First-principles data

AcHS (P63/mmc, No. 194)
functional: r2SCAN meta-GGA
mean vibrational wavenumber of the Ac sublattice: 94 cm⁻¹
mean vibrational wavenumber of the H sublattice: 928 cm⁻¹
mean vibrational wavenumber of the S sublattice: 204 cm⁻¹

Pr3Au3Bi4 (I-43d, No. 220)
functional: r2SCAN+rVV10
mean vibrational wavenumber of the Pr sublattice: 97 cm⁻¹
mean vibrational wavenumber of the Au sublattice: 83 cm⁻¹
mean vibrational wavenumber of the Bi sublattice: 87 cm⁻¹

BiAsTeSe2 (R3m, No. 160)
functional: r2SCAN+rVV10
mean vibrational wavenumber of the Bi sublattice: 76 cm⁻¹
mean vibrational wavenumber of the As sublattice: 114 cm⁻¹
mean vibrational wavenumber of the Te sublattice: 97 cm⁻¹
mean vibrational wavenumber of the Se sublattice: 121 cm⁻¹

TiCr5Ga2 (P-4m2, No. 115)
functional: r2SCAN meta-GGA
mean vibrational wavenumber of the Ti sublattice: 212 cm⁻¹
mean vibrational wavenumber of the Cr sublattice: 191 cm⁻¹
mean vibrational wavenumber of the Ga sublattice: 176 cm⁻¹

CoCrSe2 (Pmm2, No. 25)
functional: r2SCAN+rVV10
average phonon wavenumber: 176 cm⁻¹
Debye temperature from the mean phonon frequency: 338 K
width of the largest phonon bandgap: 42 cm⁻¹
energy of zero-point lattice vibrations: 32.7 meV atom⁻¹
heat capacity per unit mass at constant volume and 298 K: 0.346 kJ/(kg K)

Mg3Al2N4 (C2/c)
functional: r2SCAN meta-GGA
mean vibrational wavenumber of the Mg sublattice: 306 cm⁻¹
mean vibrational wavenumber of the Al sublattice: 448 cm⁻¹
mean vibrational wavenumber of the N sublattice: 530 cm⁻¹

Zn2Ni3O8 (C2/m, No. 12)
functional: r2SCAN+U
mean vibrational wavenumber of the Zn sublattice: 178 cm⁻¹
mean vibrational wavenumber of the Ni sublattice: 375 cm⁻¹
mean vibrational wavenumber of the O sublattice: 501 cm⁻¹

Sr2ZnAsN (P21/m, No. 11)
functional: r2SCAN meta-GGA
mean vibrational wavenumber of the Sr sublattice: 123 cm⁻¹
mean vibrational wavenumber of the Zn sublattice: 168 cm⁻¹
mean vibrational wavenumber of the As sublattice: 138 cm⁻¹
mean vibrational wavenumber of the N sublattice: 381 cm⁻¹

MnN2Se2 (C2/m)
functional: r2SCAN+rVV10
average phonon wavenumber: 289 cm⁻¹
Debye temperature from the mean phonon frequency: 555 K
width of the largest phonon bandgap: 2091 cm⁻¹
energy of zero-point lattice vibrations: 53.8 meV atom⁻¹
heat capacity per unit mass at constant volume and 298 K: 0.461 kJ/(kg K)

rock-salt indium(II) telluride
functional: r2SCAN+rVV10
mean vibrational wavenumber of the In sublattice: 80 cm⁻¹
mean vibrational wavenumber of the Te sublattice: 84 cm⁻¹

MgAl2Se4 (R-3m, No. 166)
functional: r2SCAN+rVV10
mean vibrational wavenumber of the Mg sublattice: 236 cm⁻¹
mean vibrational wavenumber of the Al sublattice: 302 cm⁻¹
mean vibrational wavenumber of the Se sublattice: 146 cm⁻¹

HgSnS (P21/m, No. 11)
functional: r2SCAN+rVV10
average phonon wavenumber: 110 cm⁻¹
Debye temperature from the mean phonon frequency: 210 K
width of the largest phonon bandgap: 54 cm⁻¹
energy of zero-point lattice vibrations: 20.4 meV atom⁻¹
heat capacity per unit mass at constant volume and 298 K: 0.206 kJ/(kg K)

NiCo2SiO4 (Cm, No. 8)
functional: r2SCAN+U
mean vibrational wavenumber of the Ni sublattice: 171 cm⁻¹
mean vibrational wavenumber of the Co sublattice: 176 cm⁻¹
mean vibrational wavenumber of the Si sublattice: 564 cm⁻¹
mean vibrational wavenumber of the O sublattice: 486 cm⁻¹

MgVSi2O6 (C2/c)
functional: r2SCAN+U
mean vibrational wavenumber of the Mg sublattice: 311 cm⁻¹
mean vibrational wavenumber of the V sublattice: 267 cm⁻¹
mean vibrational wavenumber of the Si sublattice: 592 cm⁻¹
mean vibrational wavenumber of the O sublattice: 519 cm⁻¹

shortite Na2Ca2(CO3)3
functional: r2SCAN meta-GGA
mean vibrational wavenumber of the Na sublattice: 197 cm⁻¹
mean vibrational wavenumber of the Ca sublattice: 212 cm⁻¹
mean vibrational wavenumber of the C sublattice: 1013 cm⁻¹
mean vibrational wavenumber of the O sublattice: 497 cm⁻¹

K3Fe2Se4 (Pnma)
functional: r2SCAN+rVV10
mean vibrational wavenumber of the K sublattice: 113 cm⁻¹
mean vibrational wavenumber of the Fe sublattice: 190 cm⁻¹
mean vibrational wavenumber of the Se sublattice: 126 cm⁻¹